Simulation summary

According to r²SCAN, FeCo7 (space group Cmmm) (remark: metallic, and in good metals electrons carry most of the heat) has a Pugh's ratio B/G of 2.27, a longitudinal elastic wave velocity (vl) of 6.09 km s⁻¹, a transverse sound velocity of 3.21 km s⁻¹, a Debye velocity of 3.59 km s⁻¹, a θD of 481 K and a minimum lattice contribution to the thermal conductivity of 1.4 W/m-K.
According to HSE, Mg3ZnSi2O8 (space group R-3m) has a calculated energy gap of 5.74 eV.
According to r²SCAN, a (110)-oriented surface of delta-Ni5Ga3 (terminated by NiGa over Ni) has a work function Φ of 4.63 eV.
At the SCAN level, a neutral Ir self-interstitial in Ir2HgO6 (space group P-31m) (27-atom supercell, elemental reference states) (remark: doubtful: it includes the strain energy of another functional's geometry) shows a formation energy of 0.34 eV.
According to r²SCAN, NiCo2MnTe6 (space group R3) has a principal EFG component Vzz at the Ni site of -0.33 ×10²¹ V/m², an EFG asymmetry (Ni) of 0.00, an unsigned quadrupole coupling constant (QCC) of Ni of 1.28 MHz, a maximum nickel nuclear quadrupole resonance (NQR) frequency of 0.639 MHz, a principal EFG component Vzz at the Mn site of 0.69 ×10²¹ V/m² and an EFG asymmetry (Mn) of 0.00.
At the r²SCAN + SOC level, mobile electrons in Sr2ZnTeO6 (space group C2/m) shows a thermopower S with 1e+18 carriers/cm³ at 300 K of -363 uV/K, a thermopower S with 1e+19 carriers/cm³ at 300 K of -176 uV/K and a thermopower S with 1e+20 carriers/cm³ at 300 K of -51 uV/K.
At the r²SCAN level, Zr3O3N2 (space group Cm) shows a b-axis hole effective mass of 0.61 m_0, a valence-band hole effective mass at an angle of 29° to c of 8.9 m_0 and a hole effective mass at 29° from the normal to the bc plane of 29 m_0.
According to r²SCAN, GaNbO4 (space group Pnc2) has a n(O 2p) per atom summed over filled states of 4.9 and an occupied O 2p band centre relative to the VBM of -2.52 eV.